{"compound": "UAu2Sn", "space_group": "I4/mmm", "method": "DFT (r2SCAN)", "interband ε2 (3 eV)": 11, "interband ε2 (5 eV)": 7.1}
{"compound": "Y3Ru2Cu", "space_group": "P4/mmm", "method": "DFT (r2SCAN)", "interband ε2 (0.5 eV)": 71, "interband ε2 (0.75 eV)": 50, "interband ε2 (1 eV)": 29, "interband ε2 (1.25 eV)": 23, "interband ε2 (1.5 eV)": 18, "interband ε2 (2 eV)": 17}
{"compound": "CsCl-type TbMg", "method": "DFT (r2SCAN)", "interband ε2 (0.5 eV)": 22, "interband ε2 (0.75 eV)": 20, "interband ε2 (1 eV)": 19, "interband ε2 (1.25 eV)": 26, "interband ε2 (1.5 eV)": 29, "interband ε2 (2 eV)": 20}
{"compound": "TiPt3", "space_group": "Pmmn", "method": "DFT (r2SCAN)", "interband ε2 (0.5 eV)": 46, "interband ε2 (0.75 eV)": 47, "interband ε2 (1 eV)": 42, "interband ε2 (1.25 eV)": 39, "interband ε2 (1.5 eV)": 33, "interband ε2 (2 eV)": 30}
{"compound": "Sr6RhIr", "space_group": "Amm2", "method": "r2SCAN+rVV10", "interband ε2 (0.5 eV)": 34, "interband ε2 (0.75 eV)": 28, "interband ε2 (1 eV)": 22, "interband ε2 (1.25 eV)": 18, "interband ε2 (1.5 eV)": 16, "interband ε2 (2 eV)": 12}
{"compound": "La3Pd5", "space_group": "Cmcm", "method": "DFT (r2SCAN)", "interband ε2 (0.5 eV)": 61, "interband ε2 (0.75 eV)": 48, "interband ε2 (1 eV)": 30, "interband ε2 (1.25 eV)": 23, "interband ε2 (1.5 eV)": 17, "interband ε2 (2 eV)": 16}
{"compound": "MgNiZn2", "space_group": "I4/mmm", "method": "DFT (r2SCAN)", "interband ε2 (3 eV)": 17, "interband ε2 (5 eV)": 5.0}
{"compound": "MnPt6Cu", "space_group": "Fm-3m", "method": "DFT (r2SCAN)", "interband ε2 (3 eV)": 12, "interband ε2 (5 eV)": 5.3}
{"compound": "TaNbCrMn", "space_group": "F-43m", "method": "DFT (r2SCAN)", "interband ε2 (3 eV)": 28, "interband ε2 (5 eV)": 18}
{"compound": "HfRhCu4", "space_group": "F-43m", "method": "DFT (r2SCAN)", "interband ε2 (0.5 eV)": 69, "interband ε2 (0.75 eV)": 51, "interband ε2 (1 eV)": 37, "interband ε2 (1.25 eV)": 35, "interband ε2 (1.5 eV)": 22, "interband ε2 (2 eV)": 21}
{"compound": "TiPd6Hg", "space_group": "P4/mmm", "method": "DFT (r2SCAN)", "interband ε2 (3 eV)": 16, "interband ε2 (5 eV)": 5.8}
{"compound": "SrSi6", "space_group": "Cmcm", "method": "DFT (r2SCAN)", "interband ε2 (0.5 eV)": 28, "interband ε2 (0.75 eV)": 14, "interband ε2 (1 eV)": 11, "interband ε2 (1.25 eV)": 6.5, "interband ε2 (1.5 eV)": 6.8, "interband ε2 (2 eV)": 10}